First-principles data

When orthorhombic TiMnO$_{4}$ (Pmmm) is calculated with r²SCAN+U, the crystallographic density D$_{x}$ is 4.67 g/cm^3.
When La2MgNiO6 (R-3) is calculated with DFT-PBE, the crystallographic density D$_{x}$ is 6.47 g/cm^3 and the cohesive energy is 5.86 eV per atom.
When Th2Au (I4/mcm) is calculated with DFT-r2SCAN, the crystallographic density D$_{x}$ is 13.08 g/cm^3, the energy above the lowest-energy combination of other phases is -15 meV per atom, the cohesive energy is 5.56 eV per atom and the DOS at the Fermi level is 1.14 per eV per atom.
We ran PBE+U on tetragonal Ni$_{3}$CuO$_{4}$ (P4/nmm) and found that its crystallographic density D$_{x}$ is 6.56 g/cm^3 and its DOS at the Fermi level is 0.32 per eV per atom.
We ran r²SCAN+rVV10 on monoclinic GdSb$_{2}$O$_{4}$Br (P2$_{1}$/c) and found that its crystallographic density D$_{x}$ is 6.51 g/cm^3, its energy above the lowest-energy combination of other phases is -51 meV per atom and its cohesive energy is 5.03 eV per atom.
We ran DFT-r2SCAN on Ta2Ru (I4/mmm) and found that its crystallographic density D$_{x}$ is 15.55 g/cm^3, its cohesive energy is 7.74 eV per atom and its DOS at the Fermi level is 0.65 per eV per atom.
When orthorhombic BaSbCl (Pnma) is calculated with DFT-PBE, the crystallographic density D$_{x}$ is 4.99 g/cm^3, the energy above the lowest-energy combination of other phases is 3 meV per atom, the cohesive energy is 3.69 eV per atom and the DOS at the Fermi level is 0.01 per eV per atom.
We ran DFT-r2SCAN on BeAlSiO4F (Cc) and found that its crystallographic density D$_{x}$ is 3.36 g/cm^3 and its cohesive energy is 6.24 eV per atom.
When tetragonal TlCdAs (P4/nmm) is calculated with r²SCAN+rVV10, the crystallographic density D$_{x}$ is 8.35 g/cm^3, the cohesive energy is 2.35 eV per atom and the DOS at the Fermi level is 0.079 per eV per atom.
When monoclinic Mo$_{3}$Se$_{2}$S$_{4}$ (C2/c) is calculated with DFT-r2SCAN, the crystallographic density D$_{x}$ is 5.29 g/cm^3, the energy above the lowest-energy combination of other phases is -1 meV per atom and the cohesive energy is 4.65 eV per atom.
When tetragonal BeCN$_{2}$ (I-4m2) is calculated with rev-vdW-DF2, the crystallographic density D$_{x}$ is 2.15 g/cm^3 and the energy above the lowest-energy combination of other phases is -20 meV per atom.
When W3MoO8 (P1) (no spin) is calculated with DFT-r2SCAN, the crystallographic density D$_{x}$ is 9.75 g/cm^3, the cohesive energy is 6.41 eV per atom and the DOS at the Fermi level is 0.198 per eV per atom.
When trigonal sodium aluminate (P3$_{1}$21) is calculated with DFT-r2SCAN, the crystallographic density D$_{x}$ is 2.81 g/cm^3, the energy above the lowest-energy combination of other phases is 60 meV per atom and the cohesive energy is 5.34 eV per atom. In experiments on NaAlO2 (β, Pna21), the density is 2.693 g/cm³.
When orthorhombic AlCuNi$_{3}$Si$_{3}$ (Pmm2) is calculated with DFT-r2SCAN, the crystallographic density D$_{x}$ is 6.20 g/cm^3, the cohesive energy is 4.72 eV per atom and the DOS at the Fermi level is 0.29 per eV per atom.
We ran r²SCAN+rVV10 on triclinic manganese(III) hydroxide (P1) and found that its crystallographic density D$_{x}$ is 3.40 g/cm^3 and its energy above the lowest-energy combination of other phases is 31 meV per atom.
When orthorhombic Sr$_{3}$AsN (Pnma) is calculated with DFT-PBE, the crystallographic density D$_{x}$ is 4.36 g/cm^3, the energy above the lowest-energy combination of other phases is -77 meV per atom and the cohesive energy is 3.52 eV per atom.
We ran DFT-PBEsol on tetragonal In$_{2}$PN (P-4m2) and found that its crystallographic density D$_{x}$ is 5.719 g/cm^3, its avg. NN distance r$_{NN}$ is 2.290 angstrom, its lattice parameter a is 3.840 angstrom, its c-axis lattice parameter is 5.407 angstrom and its average nearest-neighbor distance at the 4-coordinate N site is 2.225 angstrom.
When monoclinic thallium hafnium bromide (P2$_{1}$/c) is calculated with r²SCAN+rVV10, the crystallographic density D$_{x}$ is 6.21 g/cm^3, the energy above the lowest-energy combination of other phases is -66 meV per atom and the cohesive energy is 3.62 eV per atom.
When monoclinic Cs$_{2}$Ge$_{2}$Se$_{5}$ (C2/c) is calculated with r²SCAN+rVV10, the crystallographic density D$_{x}$ is 4.28 g/cm^3, the energy above the lowest-energy combination of other phases is -25 meV per atom and the cohesive energy is 3.42 eV per atom. When Cs2Ge2Se5 (monoclinic) is measured, the density is 4.26 g/cm³ (calculated from X-ray cell).
When orthorhombic Zn$_{2}$BaP$_{2}$ (Pnma) is calculated with DFT-PBE, the crystallographic density D$_{x}$ is 5.09 g/cm^3, the energy above the lowest-energy combination of other phases is -122 meV per atom and the cohesive energy is 2.93 eV per atom.
When cubic TlPd$_{3}$H (Pm-3m) is calculated with DFT-r2SCAN, the crystallographic density D$_{x}$ is 12.72 g/cm^3, the energy above the lowest-energy combination of other phases is -36 meV per atom, the cohesive energy is 3.63 eV per atom and the DOS at the Fermi level is 0.08 per eV per atom.
We ran r²SCAN+rVV10 on orthorhombic CrMg$_{2}$CuSe$_{4}$ (Cmmm) and found that its crystallographic density D$_{x}$ is 5.29 g/cm^3, its energy above the lowest-energy combination of other phases is 95 meV per atom and its cohesive energy is 3.74 eV per atom.
We ran r²SCAN+rVV10 on tetragonal HgBaSiTe$_{4}$ (I-4) and found that its crystallographic density D$_{x}$ is 5.86 g/cm^3 and its cohesive energy is 3.25 eV per atom.
When B2 CuSc (Pm-3m) is calculated with r²SCAN+rVV10, the crystallographic density D$_{x}$ is 5.37 g/cm^3, the energy above the lowest-energy combination of other phases is -44 meV per atom, the cohesive energy is 4.44 eV per atom and the DOS at the Fermi level is 0.61 per eV per atom.
We ran r²SCAN+U on cubic CrCuCs$_{2}$F$_{6}$ (Fm-3m) and found that its crystallographic density D$_{x}$ is 5.25 g/cm^3.
When tetragonal NaSiB (P4/nmm) is calculated with DFT-PBE, the crystallographic density D$_{x}$ is 2.00 g/cm^3, the energy above the lowest-energy combination of other phases is 365 meV per atom, the cohesive energy is 3.63 eV per atom and the DOS at the Fermi level is 0.18 per eV per atom.
When YOCl (Pmmn) is calculated with optB86b-vdW, the crystallographic density D$_{x}$ is 3.55 g/cm^3 and the energy above the lowest-energy combination of other phases is 82 meV per atom.
When cubic SnTh$_{2}$Po (Fd-3m) is calculated with DFT-r2SCAN, the crystallographic density D$_{x}$ is 9.65 g/cm^3, the energy above the lowest-energy combination of other phases is 38 meV per atom, the cohesive energy is 5.10 eV per atom and the DOS at the Fermi level is 0.62 per eV per atom.
We ran r²SCAN+rVV10 on TiNi8Ga (P4/m) and found that its crystallographic density D$_{x}$ is 8.83 g/cm^3, its cohesive energy is 4.95 eV per atom and its DOS at the Fermi level is 0.953 per eV per atom.
When MgPd2Sn (P63/mmc) is calculated with DFT-r2SCAN, the crystallographic density D$_{x}$ is 8.12 g/cm^3, the energy above the lowest-energy combination of other phases is 83 meV per atom, the cohesive energy is 3.88 eV per atom and the DOS at the Fermi level is 0.41 per eV per atom.
We ran DFT-PBE on tetragonal OsTa$_{5}$B$_{4}$ (P4/mnc) and found that its crystallographic density D$_{x}$ is 15.37 g/cm^3, its energy above the lowest-energy combination of other phases is 50 meV per atom, its cohesive energy is 8.07 eV per atom and its DOS at the Fermi level is 0.48 per eV per atom.
When tetragonal ThAuNTe (P4/nmm) is calculated with r²SCAN+rVV10, the crystallographic density D$_{x}$ is 11.01 g/cm^3 and the cohesive energy is 5.61 eV per atom.